DFT results

r2SCAN+rVV10 predicts that La4SiTe3 [Pm-3m, No. 221] has a modulus of rigidity of 32 GPa and an E of 82 GPa.
DFT (r2SCAN) gives Ru2As3 [C2/m, No. 12] a bulk resistivity times mean free path along the axis where the product is largest of 43.6 ×10⁻¹⁶ Ω m².
DFT (r2SCAN) predicts that tau-boride Co21Ta2B6 has a mass per unit volume of 9.71 g/cm3, a cohesive energy (E_coh) of 5.43 eV per atom and a DOS at E_F of 0.69 per eV per atom.
DFT (r2SCAN) gives K2TiSi3O9 [R3] a band-gap shift per unit pressure of 16.7 meV/GPa, a calculated V(dE_g/dV) of -0.82 eV, a calculated direct-gap volume deformation potential a_V of -0.61 eV and a K of 49.1 GPa.
r2SCAN+rVV10 predicts that the arsenene/Bi2Te3 vdW heterojunction has an adhesion energy of 13.3 meV/Å^2, an interlayer distance of 3.57 Å and an interface dipole potential step of 0.00239 eV.
r2SCAN+rVV10 predicts that PdBa6Se5 [C2/m, No. 12] has a vibrational contribution to the free energy at 50 K of 16 meV atom⁻¹, a vibrational contribution to the free energy at 100 K of 8 meV atom⁻¹, a vibrational contribution to the free energy at 200 K of -23 meV atom⁻¹, a vibrational contribution to the free energy at 298 K of -66 meV atom⁻¹, a vibrational contribution to the free energy at 600 K of -242 meV atom⁻¹ and a vibrational contribution to the free energy at 1000 K of -536 meV atom⁻¹.
hybrid DFT (HSE06) gives a configurationally random alloy of Al0.054B0.946N [P6_3/mmc, No. 194] (remark: The cell didn't keep the structure that is given, since its atoms moved up to 1.0 Å from their sites, so its values are those of a distorted form) a calculated band gap of 5.2 eV.
r2SCAN+rVV10 predicts that phosphonium bromide(221) [P4/nmm, No. 129] has a surface energy per unit area of 0.3 J/m^2.
r2SCAN+U gives InCo8B15O32 [P1, No. 1] a maximum local magnetic moment of 2.65 Bohr magnetons, a saturation magnetization of 0.00 T and a FM stabilisation energy against the most favourable competing order of -4.7 meV per magnetic atom.
DFT (r2SCAN) gives YNi2Si2 [I4/mmm] a bulk elastic modulus of 146 GPa.
DFT (r2SCAN) gives Pd9Sc2La [P4/mmm, No. 123] an ε_2^inter(0.5 eV) of 25, an ε_2^inter(0.75 eV) of 6.3, an ε_2^inter(1 eV) of 4.3, an ε_2^inter(1.25 eV) of 8.9, an ε_2^inter(1.5 eV) of 13 and an ε_2^inter(2 eV) of 22.
r2SCAN+rVV10 gives C17H9F4N [P-1, No. 2] an effective mass of electrons of 16.00 m0.
DFT (r2SCAN) predicts that Au2Pd5Mg [I4/mmm, No. 139] has an elastic tensor component C11 of 237 GPa, an elastic tensor component C12 of 98.4 GPa, an elastic tensor component C13 of 143 GPa, an elastic tensor component C33 of 201 GPa, an elastic tensor component C44 of 75.6 GPa and an elastic tensor component C66 of 35.0 GPa.
r2SCAN shifted to the HSE06 gap predicts that Ba2HTeO6 [P1, No. 1] has a n(0) of 1.86, an optical permittivity ε_opt of 3.47, a refractive index at a wavelength of 589 nm of 1.94, a zero-frequency electronic birefringence Δn(0) of 0.227, a birefringence (λ = 589 nm) of 0.326 and an optical absorption edge at 1 μm⁻¹ (direct transitions only) of 2.53 eV.
DFT (r2SCAN) predicts that Ca2Mg5Au3 [Cmc21] has a volume per atom of 22 Å³ per atom.
r2SCAN+U gives Pd2CuO4 [Fd-3m, No. 227] a bare plasma frequency ω_pl of 2.28 eV, a v_F,rms of 2.39 ×10⁵ m/s and a bulk resistivity × electron mean free path of 25.1 ×10⁻¹⁶ Ω m².